Within r²SCAN+U, TiVO3 in R-3 is found to have an elastic modulus c15 of 17.1 GPa.
Gd2SiO4Te in Pbcm was studied in r2SCAN meta-GGA, where its rms displacement of O along the a axis at 298 K equals 0.078 Å, its rms displacement u_rms of O along [010] at T = 298 K equals 0.081 Å, its u_rms,∥c(O, 298 K) equals 0.081 Å, its rms displacement of Te along the a axis at 298 K equals 0.074 Å, its rms displacement u_rms of Te along [010] at T = 298 K equals 0.092 Å and its u_rms,∥c(Te, 298 K) equals 0.085 Å.
A (0 0 1)-oriented surface of Sc3Te4 in C2/m (Te termination above Sc) was studied in r²SCAN+rVV10, where its work function equals 4.42 eV.
Within HSE06+BSE, Li2O in P42/mnm (+1% biaxial strain in the (001) plane) is found to have a ground-state direct-exciton binding energy of 0.705 eV, a lowest dipole-allowed exciton energy of 4.331 eV and a BSE refractive index at 589 nm of 1.880. Experimentally, unstrained Li2O (Fm-3m) has a refractive index of 1.64 (at 590 nm).
Within WC, Sr2CaSnTe4 in P2/m is found to have a cell volume per atom of 33.9 A^3/atom.
Within DFT (PBEsol), Bi12MoO20 in I23 is found to have a rigidity modulus of 25 GPa and an elastic modulus (E) of 63 GPa.
A Cu_Nb^{0} center (14-fold site) in Nb3Ru4Cu in I4/mmm (32-atom cell, from the pure elements) was studied in r2SCAN meta-GGA, where its formation energy E_f equals 1.25 eV.
Pd3In in Fm-3m was studied in DFT (PBEsol), where its lowest zone-center optical phonon frequency (negative if imaginary) equals 130.5 cm^-1.
barium yttrium oxide (BaY2O4) in Pnma was studied in r2SCAN meta-GGA, where its absolute ratio of negative- to positive-Grüneisen mode contributions to thermal expansion at 300 K, calculated with r²SCAN equals 0.00 %, its mean linear thermal expansion coefficient at 300 K within the full quasi-harmonic approximation (r2SCAN) equals 10.0 ppm/°C and its mean linear CTE (300–1000 K) mismatch with 5 × 10⁻⁶/K (r2SCAN) equals 5.55 ppm/°C. In experiments on it, the linear thermal expansion coefficient is 10.8 10⁻⁶/K (298 to 1273 K).
Schottky disorder (per vacancy pair) in rock-salt potassium hydride was studied in HSE06 hybrid DFT, where its E_form for widely separated, fully ionized defects equals 1.77 eV.
Within r²SCAN with spin–orbit coupling, InGa2AlS6 in C2/c is found to have an undoped electrical conductivity over relaxation time at 900 K of 0.00024 ×10¹⁸ per Ω m s.
Fe2MnAl in Immm was studied in r2SCAN meta-GGA, where its mean net atomic charge of Fe from Bader analysis equals -0.46 e, its mean net atomic charge of Mn from Bader analysis equals -0.20 e and its mean net atomic charge of Al from Bader analysis equals 1.11 e.
GaBF4 in Pnma was studied in r2SCAN meta-GGA, where its rms displacement of F along the a axis at 298 K equals 0.244 Å, its rms displacement u_rms of F along [010] at T = 298 K equals 0.222 Å and its u_rms,∥c(F, 298 K) equals 0.233 Å.
Within HSE06 with spin–orbit coupling, GaSe2 in P-1 is found to have a S (undoped, highest-σ direction, 900 K) of -624 μV/K, an intrinsic Seebeck coefficient along the second most conductive axis at 900 K of -612 μV/K and an undoped Seebeck coefficient along the third-best conducting direction at 900 K of -420 μV/K.
Within r2SCAN meta-GGA, Sc3MgZn8 in P3m1 is found to have a cell volume per atom of 16.4 A^3/atom.
Within HSE06 hybrid DFT, lithium calcium phosphate (LiCaPO4) in P61 is found to have a computed minimum direct energy gap of 7.26 eV.
Within r²SCAN+rVV10, Rb4PbGe3Br12 in Im-3m is found to have an electric field gradient asymmetry η at the germanium nucleus of 0.00, a magnitude of CQ(Ge) of 9.33 MHz and a maximum germanium nuclear quadrupole resonance (NQR) frequency of 1.55 MHz.
Within r²SCAN+U, BeMnO2 in Pca21 is found to have a density of 4.19 g cm⁻³ and an E_hull (compound itself excluded from the hull) of 58 meV per atom.
Within r²SCAN+U shifted to the HSE06 gap, RaLa2Cr2O7 in I4/mmm is found to have a refractive index at 589 nm (E ⊥ c) of 2.17 and a refractive index along the c axis at 589 nm of 2.23.
C15H14O4S in P-1 was studied in r²SCAN+rVV10, where its valence-band separation Ev1 − Ev2 equals 0.64 eV.
Within r2SCAN meta-GGA, Nb2AuZn in P21/m is found to have a cell volume per atom of 16.7 A^3/atom.
Within r2SCAN meta-GGA, ordered ZrSb0.5As0.5 in P63/mmc is found to have an imaginary part of the interband dielectric function at 3 eV of 15 and an imaginary part of the interband dielectric function at 5 eV of 9.5.
Ti2C in P-3m1 was studied in PET-MAD-S 1.6 (machine-learned potential), where its C11 equals 315.3 GPa, its C12 equals 88.86 GPa, its C13 equals 50.32 GPa, its C33 equals 284.2 GPa and its C44 equals -23.82 GPa.
Within r²SCAN with spin–orbit coupling, negative charge carriers (e⁻) in Sr5Sb3F in I4/mcm (remark: The undoped crystal's own electrons and holes change the coefficient by 10 μV/K or more up to 10¹⁸ per cm³ at 900 K, and the second set's often at heavier doping and lower temperature too. Those values hang on the gap, and on giving electrons and holes the same relaxation time. r2SCAN usually makes a gap too narrow. HSE06 gives these bands a gap of 0.99 eV) is found to have a Seebeck coefficient S at T = 300 K and doping concentration 1e+18 cm⁻³ of -498 μV/K, a Seebeck coefficient S at T = 300 K and doping concentration 1e+19 cm⁻³ of -303 μV/K, a Seebeck coefficient S at T = 300 K and doping concentration 1e+20 cm⁻³ of -129 μV/K and a Seebeck coefficient S at T = 300 K and doping concentration 1e+21 cm⁻³ of -36 μV/K.
PbGeP2 in I-42d was studied in r2SCAN meta-GGA, where its formation energy equals 0.08 eV/atom.
barite (barium sulfate) was studied in r2SCAN meta-GGA, where its phonon free energy Fph(50 K) equals 85 meV per atom, its phonon free energy Fph(100 K) equals 82 meV per atom, its phonon free energy Fph(200 K) equals 69 meV per atom, its phonon free energy Fph(298 K) equals 49 meV per atom, its phonon free energy Fph(600 K) equals -43 meV per atom and its phonon free energy Fph(1000 K) equals -217 meV per atom.
Within r2SCAN meta-GGA, Cu2(PO4)F in C2/c is found to have an elastic modulus c44 of 46.6 GPa, an elastic modulus c55 of 64.6 GPa, an elastic modulus c66 of 45.4 GPa, an elastic modulus c15 of -13.3 GPa, an elastic modulus c25 of -9.6 GPa and an elastic modulus c35 of 13.5 GPa.
Within r2SCAN meta-GGA, Y7In in Fm-3m is found to have an Y 4d contribution to N(EF) in states per eV per Y atom of 0.61, an In 5s contribution to N(EF) in states per eV per In atom of 0.005 and an In 5p contribution to N(EF) in states per eV per In atom of 0.28.
Within r2SCAN meta-GGA, glassy FeNiNbCo (atomic ratio Fe:Ni:Nb:Co = 56:20:16:8) (remark: a learned potential made the glass; some cells are partly ordered; this method failed its lab check) is found to have a phonon thermal conductivity at 300 K of 0.85 W/m-K.
Pt4NiAg in P4/mmm (spins ferromagnetic) was studied in optB86b-vdW+SOC, where its average DOS within approximately ±0.4 eV of the Fermi level equals 1.182 states/eV per atom, its largest local magnetic moment (spin contribution) equals 0.610 Bohr magnetons and its magnitude of the largest atomic orbital magnetic moment equals 0.052 Bohr magnetons.
Within r²SCAN+rVV10, the CoF2(100) [P42/mnm]/Si3N4(10-10) [P63/m] interface is found to have a work of interfacial separation of 2.29 J/m2, a d_min (film–substrate) of 1.57 Å and an interface dipole potential of 0.81 eV.
Within r²SCAN+rVV10, InTaI6 in C2/m is found to have a DOS(EF) of 0.042 per eV per atom.